{"compound": "Co2Ni2Ir5", "space_group": "C2/m", "method": "r²SCAN", "elastic constant C11 [GPa]": 403, "elastic constant C12 [GPa]": 226, "elastic constant C13 [GPa]": 236, "elastic constant C22 [GPa]": 416, "elastic constant C23 [GPa]": 199, "elastic constant C33 [GPa]": 405}
{"compound": "TiNiCuAl intermetallic", "space_group": "F-43m, #216", "method": "r²SCAN", "elastic constant C11 [GPa]": 215, "elastic constant C12 [GPa]": 142, "elastic constant C44 [GPa]": 112}
{"compound": "Zr3Co2Si4 (zirconium cobalt silicide)", "space_group": "C2/m, #12", "method": "r²SCAN", "elastic constant C11 [GPa]": 263, "elastic constant C12 [GPa]": 127, "elastic constant C13 [GPa]": 84.4, "elastic constant C22 [GPa]": 295, "elastic constant C23 [GPa]": 82.7, "elastic constant C33 [GPa]": 327}
{"compound": "Y3CuS2 (yttrium copper sulfide)", "space_group": "Immm, #71", "method": "r²SCAN", "elastic constant C11 [GPa]": 137, "elastic constant C12 [GPa]": 39.4, "elastic constant C13 [GPa]": 72.8, "elastic constant C22 [GPa]": 170, "elastic constant C23 [GPa]": 39.1, "elastic constant C33 [GPa]": 136}
{"compound": "Bi2ZnF8 (bismuth zinc fluoride)", "space_group": "C2/m, #12", "method": "r²SCAN", "elastic constant C44 [GPa]": 23.0, "elastic constant C55 [GPa]": 48.3, "elastic constant C66 [GPa]": 11.6, "elastic constant C15 [GPa]": 7.3, "elastic constant C25 [GPa]": 29.5, "elastic constant C35 [GPa]": 30.7}
{"compound": "Zn2PtO4 (zinc platinum oxide)", "space_group": "Imma, #74", "method": "r²SCAN", "elastic constant C11 [GPa]": 229, "elastic constant C12 [GPa]": 111, "elastic constant C13 [GPa]": 134, "elastic constant C22 [GPa]": 331, "elastic constant C23 [GPa]": 142, "elastic constant C33 [GPa]": 219}
{"compound": "CaCu2GaF8", "space_group": "C2/m", "method": "r²SCAN", "elastic constant C11 [GPa]": 132, "elastic constant C12 [GPa]": 33.8, "elastic constant C13 [GPa]": 49.0, "elastic constant C22 [GPa]": 106, "elastic constant C23 [GPa]": 67.6, "elastic constant C33 [GPa]": 148}
{"compound": "CaFeF5 (calcium iron fluoride)", "space_group": "P2_1/c, #14", "method": "r2SCAN+U", "elastic constant C44 [GPa]": 35.9, "elastic constant C55 [GPa]": 24.3, "elastic constant C66 [GPa]": 63.3, "elastic constant C15 [GPa]": 4.3, "elastic constant C25 [GPa]": 8.7, "elastic constant C35 [GPa]": -17.5}
{"compound": "NaCrW2O8 (sodium chromium tungsten oxide)", "space_group": "P2/c, #13", "method": "r2SCAN+U", "elastic constant C11 [GPa]": 139, "elastic constant C12 [GPa]": 65.2, "elastic constant C13 [GPa]": 68.5, "elastic constant C22 [GPa]": 173, "elastic constant C23 [GPa]": 71.3, "elastic constant C33 [GPa]": 257}
{"compound": "NdRu4P12 (neodymium ruthenium phosphide)", "space_group": "Im-3, #204", "method": "r²SCAN", "elastic constant C11 [GPa]": 318, "elastic constant C12 [GPa]": 103, "elastic constant C44 [GPa]": 112}
{"compound": "LaRhIn intermetallic", "space_group": "P-62m, #189", "method": "r²SCAN", "elastic constant C11 [GPa]": 112, "elastic constant C12 [GPa]": 77.2, "elastic constant C13 [GPa]": 78.3, "elastic constant C33 [GPa]": 124, "elastic constant C44 [GPa]": 39.5}
{"compound": "Ca2HfTaAs4 (calcium hafnium tantalum arsenide)", "space_group": "P2/m, #10", "method": "r²SCAN", "elastic constant C46 [GPa]": 24.6}
{"compound": "LiCeP4O12", "space_group": "C2/c", "method": "r2SCAN+U", "elastic constant C11 [GPa]": 117, "elastic constant C12 [GPa]": 15.0, "elastic constant C13 [GPa]": 39.0, "elastic constant C22 [GPa]": 120, "elastic constant C23 [GPa]": 34.0, "elastic constant C33 [GPa]": 110}
{"compound": "Y2MgAu2", "space_group": "P4/mbm", "method": "r²SCAN", "elastic constant C11 [GPa]": 99.0, "elastic constant C12 [GPa]": 73.5, "elastic constant C13 [GPa]": 68.4, "elastic constant C33 [GPa]": 107, "elastic constant C44 [GPa]": 23.0, "elastic constant C66 [GPa]": 29.2}
{"compound": "B1 Bi1 Co2 O10 P2", "space_group": "P2_1/m, #11", "method": "r2SCAN+U", "elastic constant C46 [GPa]": 26.9}
{"compound": "As3 Be2 P1 Sn2", "space_group": "C2, #5", "method": "r²SCAN", "elastic constant C11 [GPa]": 133, "elastic constant C12 [GPa]": 46.7, "elastic constant C13 [GPa]": 31.2, "elastic constant C22 [GPa]": 118, "elastic constant C23 [GPa]": 48.4, "elastic constant C33 [GPa]": 133}